| formula | space group | functional | result |
|---|---|---|---|
| NiCs₃O₃ | P1̄, No. 2 | r2SCAN+U | conventional cell volume (Z = 2) 346.6 Å³ |
| hexagonal K₂GeF₆ | P6₃mc, No. 186 | r²SCAN | cell volume V (Z = 2) 260.3 Å³ |
| RuAsP | P2/m, No. 10 | r2SCAN+rVV10 | conventional cell volume (6 atoms) 93.66 Å³ |
| Sc2Si3 | Fdd2 | PET-OMAD-S (machine-learned potential) | cell volume (40 atoms) 647.0 Å³ |
| Cs4Li2RuP4 | P-42m | r²SCAN | unit cell volume (Z = 1) 342.4 Å³; volume per atom 31.13 Å³ |
| Sn₂AuAg | P4/mmm, No. 123 | r²SCAN | volume of the unit cell 86.65 Å³; number of atoms in the cell 4; volume per atom 21.66 Å³ |
| Au₄Mg₅ | P6₃/mcm, No. 193 | r²SCAN | unit cell volume (Z = 2) 327.8 Å³ |
| Ir₃Cr | Pm3̄m, No. 221 | AM05 | unit cell volume 53.49 Å³; number of atoms in the cell 4 |
| Bi₂MgScBa | I4̄m2, No. 119 | r2SCAN+rVV10 | volume of the conventional unit cell 319.7 Å³; number of formula units Z 2 |
| AlZn₂Ni₅ | I4/mmm, No. 139 | r²SCAN | cell volume (16 atoms) 180.2 Å³ |
| GeSi3O8 | P3 | MACE-MPA-0 (machine-learned potential) | cell volume 201.0 Å³; number of formula units Z 1 |
| TaZrYN₂ | P4/nmm, No. 129 | r²SCAN | cell volume (10 atoms) 144.8 Å³; volume per atom 14.48 Å³ |
| Sr2AgZn | Amm2 | PET-OMAD-S (machine-learned potential) | cell volume (8 atoms) 242.1 Å³ |
| WMo2 | P-3m1 | r2SCAN+rVV10 | volume of the conventional unit cell (3 atoms) 46.92 Å³ |
| Sn₂CSi₅ | Cmm2, No. 35 | PBEsol | unit cell volume (16 atoms) 323.0 Å³ |
| HfSiC₂ | P6₃mc, No. 186 | r²SCAN | unit cell volume (8 atoms) 105.0 Å³; volume per atom 13.12 Å³ |
| Co₃AsP | R3m, No. 160 | r2SCAN+rVV10 | unit cell volume (hexagonal axes, 225 atoms) 2693 Å³ |
| GaAl2PSb2 | Cm | PBEsol | unit cell volume (Z = 2) 308.7 Å³; volume per atom 25.73 Å³ |
| MgHg₅S₃Se₃ | P3m1, No. 156 | r²SCAN | volume of the conventional unit cell 327.8 Å³; number of formula units Z 1 |
| V₂CrAl₂O₁₁ | Cm, No. 8 | r²SCAN | volume of the unit cell 424.0 Å³; number of formula units Z 2 |
| MnMg₂As₂O₉ | I4cm, No. 108 | PBE+U | cell volume V (56 atoms) 815.9 Å³; volume per atom 14.57 Å³ |
| GaZr₄GeC₂ | P6̄m2, No. 187 | AM05 | cell volume V (8 atoms) 130.8 Å³ |
| RbBO2 | Pnma | r2SCAN+rVV10 | unit cell volume 250.1 Å³; number of formula units Z 4; volume per atom 15.63 Å³ |
| Al₅Pd | I4/mcm, No. 140 | HSEsol | cell volume V (Z = 4) 397.6 Å³; volume per atom 16.57 Å³ |
| LuBa₂O₃Br | P4/nmm, No. 129 | r²SCAN | unit cell volume 290.1 Å³; number of atoms in the cell 14 |
| GaNiMgSr | R3m, No. 160 | MACE-MPA-0 (machine-learned potential) | unit cell volume (hexagonal axes) 288.9 Å³; number of atoms in the cell 12 |
| Mg7PtMo16O32 | P1 | r2SCAN+U | volume of the conventional unit cell 683.2 Å³; number of formula units Z 1 |
| ZnMg₂S₂Se | Cmc2₁, No. 36 | MACE-MPA-0 (machine-learned potential) | unit cell volume (24 atoms) 563.4 Å³ |
| Ac₂SH₄ | R3̄m, No. 166 | TM | cell volume (hexagonal axes) 340.8 Å³; number of atoms in the cell 21 |
| PtCuCaGe₂ | I4̄m2, No. 119 | r²SCAN | conventional cell volume 181.2 Å³; number of formula units Z 2 |
| AlGa₄LuP₆ | P3m1, No. 156 | PET-OMat-S (machine-learned potential) | cell volume V (Z = 1) 265.9 Å³; volume per atom 22.16 Å³ |
| wolframite-type MnMoO4 | P2/c | r2SCAN+U | cell volume V (12 atoms) 137.3 Å³ |